DFT results

| Formula | Space group | Functional | Result |
|---|---|---|---|
| Rb2Np(PO4)2 | P-3, #147 | r2SCAN+U | E_above_hull 0.0 meV/atom; volumetric mass density 4.20 g/cm3 |
| ordered CsRb0.5K0.5TeO3 | P-3m1, #164 | r²SCAN | E_above_hull 0.0 meV/atom; E_coh 3.68 eV/atom; volumetric mass density 4.35 g/cm3; ΔEf with SOC -1.623 eV/atom |
| Cs3BaMn2Br9 | P-3m1, #164 | r2SCAN+U+rVV10 | E_above_hull 58 meV/atom; volumetric mass density 4.23 g/cm3 |
| Lu5As2O10Cl | C2/m, #12 | r²SCAN | E_above_hull 7 meV/atom; E_coh 6.26 eV/atom; volumetric mass density 8.20 g/cm3 |
| Mg4NiO4(OH)2 | P-3m1 | r2SCAN+U+rVV10 | E_above_hull 24 meV/atom; volumetric mass density 3.73 g/cm3 |
| Cs3Mg2HgCl9 | P-3m1, #164 | r2SCAN+rVV10 | E_above_hull 16 meV/atom; E_coh 3.29 eV/atom; volumetric mass density 3.99 g/cm3; ΔEf with SOC -2.050 eV/atom |
| Sr6PuO8 | Fm-3m, #225 | r²SCAN | E_above_hull 39 meV/atom; E_coh 5.52 eV/atom; volumetric mass density 5.53 g/cm3; ΔEf with SOC -3.087 eV/atom |
| GeSF2 | Pnna, #52 | r2SCAN+rVV10 | E_above_hull 31 meV/atom; E_coh 3.96 eV/atom; volumetric mass density 3.24 g/cm3 |
| CsBiSiO4 | P21/m, #11 | r²SCAN | E_above_hull 22 meV/atom; E_coh 4.92 eV/atom; volumetric mass density 5.41 g/cm3; ΔEf with SOC -2.137 eV/atom |
| C15H19CoO | P-1, #2 | r2SCAN+rVV10 | E_above_hull 169 meV/atom; E_coh 4.73 eV/atom; volumetric mass density 1.46 g/cm3 |
| C10H20I8S4 | P-1, #2 | r2SCAN+rVV10 | E_above_hull 35 meV/atom; E_coh 3.64 eV/atom; volumetric mass density 3.14 g/cm3; ΔEf with SOC -0.116 eV/atom |
| Fe2ZrSi | Fm-3m, #225 | r²SCAN | E_above_hull 257 meV/atom; E_coh 5.19 eV/atom; volumetric mass density 7.51 g/cm3 |